First-principles data

r2SCAN meta-GGA gives HfZrB₄ (space group P6/mmm, hexagonal) a R at λ = 450 nm of 51 %, a R at λ = 550 nm of 52 %, a R at λ = 633 nm of 53 % and a R at λ = 650 nm of 54 %. r2SCAN meta-GGA gives Na₃Ba₇Pd₂ (space group Cmmm, orthorhombic) a R at λ = 450 nm of 39 %, a R at λ = 550 nm of 50 %, a R at λ = 633 nm of 62 % and a R at λ = 650 nm of 63 %. r2SCAN meta-GGA gives CrNi₆Ir (space group I4/mmm, tetragonal) a R at λ = 450 nm of 69 %, a R at λ = 550 nm of 67 %, a R at λ = 633 nm of 68 % and a R at λ = 650 nm of 69 %. r2SCAN meta-GGA predicts that La₂CoGa₁₀ (space group I4/mmm, tetragonal) has a R at λ = 450 nm of 54 %, a R at λ = 550 nm of 62 %, a R at λ = 633 nm of 65 % and a R at λ = 650 nm of 65 %. r2SCAN meta-GGA predicts that Sr₄Pt₃Ge (space group Pmm2, orthorhombic) has a R at λ = 450 nm of 42 %, a R at λ = 550 nm of 44 %, a R at λ = 633 nm of 41 % and a R at λ = 650 nm of 42 %. r2SCAN meta-GGA gives Sr₂IrCuGa₄ (space group Amm2, orthorhombic) a R at λ = 450 nm of 41 %, a R at λ = 550 nm of 52 %, a R at λ = 633 nm of 62 % and a R at λ = 650 nm of 63 %. r2SCAN meta-GGA predicts that VRu₆Ga₅ (space group Immm, orthorhombic) has a R at λ = 450 nm of 53 %, a R at λ = 550 nm of 51 %, a R at λ = 633 nm of 51 % and a R at λ = 650 nm of 51 %. r2SCAN meta-GGA predicts that Fe₄Zn₅ (space group I4/mmm, tetragonal) has a R at λ = 450 nm of 50 %, a R at λ = 550 nm of 57 %, a R at λ = 633 nm of 57 % and a R at λ = 650 nm of 58 %. r2SCAN meta-GGA gives PdPtAl₂ (space group P2₁, monoclinic) a R at λ = 450 nm of 47 %, a R at λ = 550 nm of 45 %, a R at λ = 633 nm of 54 % and a R at λ = 650 nm of 56 %. r2SCAN meta-GGA gives Y₂FeCoSi₂ (space group P-4m2, tetragonal) a R at λ = 450 nm of 34 %, a R at λ = 550 nm of 40 %, a R at λ = 633 nm of 47 % and a R at λ = 650 nm of 49 %. r2SCAN meta-GGA predicts that La₃RhPdPtSn₃ (space group P-6, hexagonal) has a R at λ = 450 nm of 46 %, a R at λ = 550 nm of 49 %, a R at λ = 633 nm of 52 % and a R at λ = 650 nm of 54 %. r2SCAN meta-GGA gives AuSn₂P (space group R3m, rhombohedral) a R at λ = 450 nm of 71 %, a R at λ = 550 nm of 74 %, a R at λ = 633 nm of 75 % and a R at λ = 650 nm of 75 %. r2SCAN meta-GGA predicts that YAu₃Zn₂ (space group P6₃/mmc, hexagonal) has a R at λ = 450 nm of 52 %, a R at λ = 550 nm of 69 %, a R at λ = 633 nm of 71 % and a R at λ = 650 nm of 71 %. r2SCAN meta-GGA predicts that ScNiBN (space group P4/nmm, tetragonal) has a R at λ = 450 nm of 36 %, a R at λ = 550 nm of 33 %, a R at λ = 633 nm of 33 % and a R at λ = 650 nm of 35 %. r2SCAN meta-GGA gives Ca2NbPt4Ge3 (space group P-4m2) a R at λ = 450 nm of 52 %, a R at λ = 550 nm of 47 %, a R at λ = 633 nm of 47 % and a R at λ = 650 nm of 47 %. r2SCAN meta-GGA predicts that AgAu₄Zn₂Si (space group R-3m, rhombohedral) has a R at λ = 450 nm of 73 %, a R at λ = 550 nm of 75 %, a R at λ = 633 nm of 77 % and a R at λ = 650 nm of 78 %. r2SCAN meta-GGA gives HfNiIr (space group Cmcm, orthorhombic) a R at λ = 450 nm of 51 %, a R at λ = 550 nm of 55 %, a R at λ = 633 nm of 55 % and a R at λ = 650 nm of 55 %. r2SCAN meta-GGA gives Ba₂ZnSn₂ (space group C2/m, monoclinic) a R at λ = 450 nm of 53 %, a R at λ = 550 nm of 53 %, a R at λ = 633 nm of 53 % and a R at λ = 650 nm of 52 %. r2SCAN meta-GGA predicts that PdAuGe₂ (space group P-3m1, trigonal) has a R at λ = 450 nm of 67 %, a R at λ = 550 nm of 73 %, a R at λ = 633 nm of 72 % and a R at λ = 650 nm of 72 %. r2SCAN meta-GGA predicts that Nb₂V₂C₃ (space group C2/m, monoclinic) has a R at λ = 450 nm of 50 %, a R at λ = 550 nm of 51 %, a R at λ = 633 nm of 55 % and a R at λ = 650 nm of 56 %. r2SCAN meta-GGA gives YRh6Ge3Si (space group P-6m2) a R at λ = 450 nm of 52 %, a R at λ = 550 nm of 49 %, a R at λ = 633 nm of 55 % and a R at λ = 650 nm of 56 %. r2SCAN meta-GGA predicts that Sr2Ca2In2N (space group I41/amd) has a R at λ = 450 nm of 47 %, a R at λ = 550 nm of 43 %, a R at λ = 633 nm of 47 % and a R at λ = 650 nm of 47 %. r2SCAN meta-GGA gives YIrGa₃ (space group P2₁/m, monoclinic) a R at λ = 450 nm of 52 %, a R at λ = 550 nm of 52 %, a R at λ = 633 nm of 51 % and a R at λ = 650 nm of 51 %. r2SCAN meta-GGA predicts that TiAgB (space group R-3m, rhombohedral) has a R at λ = 450 nm of 38 %, a R at λ = 550 nm of 53 %, a R at λ = 633 nm of 61 % and a R at λ = 650 nm of 64 %.